First-principles data

With r2SCAN, we obtain for Ga₂La₈Pt (No. 12) a 44 component of the elastic stiffness tensor in Voigt notation of 25.1 GPa, a 55 component of the elastic stiffness tensor in Voigt notation of 9.5 GPa, a 66 component of the elastic stiffness tensor in Voigt notation of 22.2 GPa, a 15 component of the elastic stiffness tensor in Voigt notation of 1.4 GPa, a 25 component of the elastic stiffness tensor in Voigt notation of -1.6 GPa and a 35 component of the elastic stiffness tensor in Voigt notation of -5.0 GPa.
Calculations on Ho2Zn(SO4)2(TeO3)2 (P-1) with r2SCAN yield a 44 component of the elastic stiffness tensor in Voigt notation of 40.9 GPa, a 55 component of the elastic stiffness tensor in Voigt notation of 42.1 GPa, a 66 component of the elastic stiffness tensor in Voigt notation of 27.6 GPa, a 14 component of the elastic stiffness tensor in Voigt notation of 6.8 GPa, a 15 component of the elastic stiffness tensor in Voigt notation of -9.3 GPa and a 16 component of the elastic stiffness tensor in Voigt notation of 16.8 GPa.
With r2SCAN, we obtain for Cr₂V₅W₂ (No. 2) a 44 component of the elastic stiffness tensor in Voigt notation of 78.1 GPa, a 55 component of the elastic stiffness tensor in Voigt notation of 83.2 GPa, a 66 component of the elastic stiffness tensor in Voigt notation of 91.2 GPa, a 14 component of the elastic stiffness tensor in Voigt notation of 2.6 GPa, a 15 component of the elastic stiffness tensor in Voigt notation of -2.1 GPa and a 16 component of the elastic stiffness tensor in Voigt notation of 4.5 GPa.
With r2SCAN+rVV10, we obtain for BiCaMg (No. 139) a 11 component of the elastic stiffness tensor in Voigt notation of 81.3 GPa, a 12 component of the elastic stiffness tensor in Voigt notation of 34.7 GPa, a 13 component of the elastic stiffness tensor in Voigt notation of 15.7 GPa, a 33 component of the elastic stiffness tensor in Voigt notation of 90.0 GPa, a 44 component of the elastic stiffness tensor in Voigt notation of 22.7 GPa and a 66 component of the elastic stiffness tensor in Voigt notation of 42.5 GPa.
With r2SCAN+rVV10, we obtain for NiPt₂Se₆ (No. 12) a 46 component of the elastic stiffness tensor in Voigt notation of 6.7 GPa.
Calculations on Bi₂CaZr (No. 166) with r2SCAN+rVV10 yield a 11 component of the elastic stiffness tensor in Voigt notation of 94.0 GPa, a 12 component of the elastic stiffness tensor in Voigt notation of 28.8 GPa, a 13 component of the elastic stiffness tensor in Voigt notation of 42.5 GPa, a 33 component of the elastic stiffness tensor in Voigt notation of 82.1 GPa, a 44 component of the elastic stiffness tensor in Voigt notation of 45.7 GPa and a 14 component of the elastic stiffness tensor in Voigt notation of 19.6 GPa.
Calculations on Cl₆CsSb (No. 15) with r2SCAN+rVV10 yield a 44 component of the elastic stiffness tensor in Voigt notation of 7.2 GPa, a 55 component of the elastic stiffness tensor in Voigt notation of 8.5 GPa, a 66 component of the elastic stiffness tensor in Voigt notation of 7.1 GPa, a 15 component of the elastic stiffness tensor in Voigt notation of -2.6 GPa, a 25 component of the elastic stiffness tensor in Voigt notation of 2.9 GPa and a 35 component of the elastic stiffness tensor in Voigt notation of 1.6 GPa.
With r2SCAN, we obtain for AgLaO₈Se₂ (No. 2) a 44 component of the elastic stiffness tensor in Voigt notation of 12.1 GPa, a 55 component of the elastic stiffness tensor in Voigt notation of 16.6 GPa, a 66 component of the elastic stiffness tensor in Voigt notation of 20.4 GPa, a 14 component of the elastic stiffness tensor in Voigt notation of -7.6 GPa, a 15 component of the elastic stiffness tensor in Voigt notation of -5.5 GPa and a 16 component of the elastic stiffness tensor in Voigt notation of 4.8 GPa.
Calculations on B₈Cr₃V₃ (No. 25) with r2SCAN yield a 44 component of the elastic stiffness tensor in Voigt notation of 241 GPa, a 55 component of the elastic stiffness tensor in Voigt notation of 254 GPa and a 66 component of the elastic stiffness tensor in Voigt notation of 274 GPa.
With r2SCAN, we obtain for HfPt₉Zr₂ (No. 123) a 11 component of the elastic stiffness tensor in Voigt notation of 367 GPa, a 12 component of the elastic stiffness tensor in Voigt notation of 184 GPa, a 13 component of the elastic stiffness tensor in Voigt notation of 183 GPa, a 33 component of the elastic stiffness tensor in Voigt notation of 368 GPa, a 44 component of the elastic stiffness tensor in Voigt notation of 131 GPa and a 66 component of the elastic stiffness tensor in Voigt notation of 131 GPa.
With r2SCAN, we obtain for CCo₂GaLa₂ (No. 71) a 44 component of the elastic stiffness tensor in Voigt notation of 9.5 GPa, a 55 component of the elastic stiffness tensor in Voigt notation of 23.1 GPa and a 66 component of the elastic stiffness tensor in Voigt notation of 41.6 GPa.
Calculations on GaHf₆Sn (No. 200) with r2SCAN yield a 11 component of the elastic stiffness tensor in Voigt notation of 234 GPa, a 12 component of the elastic stiffness tensor in Voigt notation of 56.5 GPa and a 44 component of the elastic stiffness tensor in Voigt notation of 45.9 GPa.
With r2SCAN, we obtain for Ba2Y2O5 (C2/m) a 46 component of the elastic stiffness tensor in Voigt notation of 11.0 GPa.
With r2SCAN, we obtain for Pd₂Si₄Y₃ (No. 12) a 11 component of the elastic stiffness tensor in Voigt notation of 161 GPa, a 12 component of the elastic stiffness tensor in Voigt notation of 87.9 GPa, a 13 component of the elastic stiffness tensor in Voigt notation of 66.2 GPa, a 22 component of the elastic stiffness tensor in Voigt notation of 190 GPa, a 23 component of the elastic stiffness tensor in Voigt notation of 90.9 GPa and a 33 component of the elastic stiffness tensor in Voigt notation of 175 GPa.
With r2SCAN, we obtain for Sr2NiAgSn4 (Amm2) a 11 component of the elastic stiffness tensor in Voigt notation of 101 GPa, a 12 component of the elastic stiffness tensor in Voigt notation of 30.6 GPa, a 13 component of the elastic stiffness tensor in Voigt notation of 50.0 GPa, a 22 component of the elastic stiffness tensor in Voigt notation of 73.7 GPa, a 23 component of the elastic stiffness tensor in Voigt notation of 39.3 GPa and a 33 component of the elastic stiffness tensor in Voigt notation of 102 GPa.
With r2SCAN, we obtain for BaF₆Se (No. 166) (remark: elastically unstable) a 11 component of the elastic stiffness tensor in Voigt notation of 79.6 GPa, a 12 component of the elastic stiffness tensor in Voigt notation of 33.3 GPa, a 13 component of the elastic stiffness tensor in Voigt notation of 26.1 GPa, a 33 component of the elastic stiffness tensor in Voigt notation of 73.5 GPa, a 44 component of the elastic stiffness tensor in Voigt notation of -1.7 GPa and a 14 component of the elastic stiffness tensor in Voigt notation of -5.3 GPa.